DFT results

1. Ba₃Cu₂Ir₈Sb₆Sr (No. 42): DFT-PBEsol cell volume V 1695 Å³, number of formula units Z 4
2. Zr6O (P-31m): DFT-PBEsol cell volume V (7 atoms) 138.0 Å³
3. C₈H₉NO (No. 2): rVV10 cell volume V 337.1 Å³, number of formula units Z 2
4. TlSe-type TlInS2 (I4/mcm): PET-MAD-S 1.6 (machine-learned potential) cell volume V 418.4 Å³, number of formula units Z 4, volume per atom 26.15 Å³
5. AgNa₅Sb₂ (No. 166): r2SCAN+rVV10 cell volume V (hexagonal axes, Z = 3) 654.2 Å³
6. Cu₂LaPt₃ (No. 65): HSEsol cell volume V 203.8 Å³, number of atoms in the cell 12, volume per atom 16.99 Å³
7. AsBi₃NbTa₃ (No. 8): DFT-r2SCAN cell volume V 344.3 Å³, number of atoms in the cell 16
8. Co₈Ti (No. 139): PET-OMat-S (machine-learned potential) cell volume V 203.1 Å³, number of atoms in the cell 18
9. ε-H₂Hf: DFT-r2SCAN cell volume V 51.72 Å³, number of formula units Z 2
10. YCoO3 (Pnma): r2SCAN+U cell volume V 205.0 Å³, number of formula units Z 4, volume per atom 10.25 Å³
11. Ca4CuHf3O12 (P-1): DFT-r2SCAN cell volume V 244.0 Å³, number of formula units Z 1, volume per atom 12.20 Å³
12. In₄La₃Pt₄ (No. 71): DFT-r2SCAN cell volume V 513.3 Å³, number of formula units Z 2
13. Bi₃O₁₁Rh₃ (No. 31): DFT-r2SCAN cell volume V 426.0 Å³, number of atoms in the cell 34, volume per atom 12.53 Å³
14. Hf₄MgN₅ (No. 87): DFT-PBEsol cell volume V (Z = 2) 223.6 Å³
15. Pd3HgPbSe2 (R-3m): DFT-r2SCAN cell volume V (hexagonal axes) 438.1 Å³, number of formula units Z 3
16. BaO₃Zr (No. 140): r2SCAN0 cell volume V (Z = 4) 293.1 Å³, volume per atom 14.65 Å³
17. GaSbSe₂Te (No. 156): r2SCAN+D3(BJ) cell volume V 129.4 Å³, number of atoms in the cell 5
18. HfO₆Sr₂Zr (No. 87): DFT-PBEsol cell volume V 272.0 Å³, number of atoms in the cell 20
19. NaAgN2O4 (Fdd2): CHGNet 0.3.0 (machine-learned potential) (remark: doubtful: it relaxed to a cell whose proportions differ from the given one's by over 8%) cell volume V (Z = 8) 966.4 Å³, volume per atom 15.10 Å³
20. Sn4WO11 (P21/c): DFT-r2SCAN cell volume V 767.4 Å³, number of formula units Z 4
21. HfO₅Y₂ (No. 62): DFT-r2SCAN cell volume V 438.1 Å³, number of atoms in the cell 32
22. BeGeNa₂P₂ (No. 156): DFT-HSE06 cell volume V 117.5 Å³, number of formula units Z 1, volume per atom 19.58 Å³
23. NH4PCl4 (C2/m): r2SCAN+D4 cell volume V 738.4 Å³, number of formula units Z 4
24. Cr₂Li₃MoO₆ (No. 12): DFT-r2SCAN cell volume V 217.0 Å³, number of formula units Z 2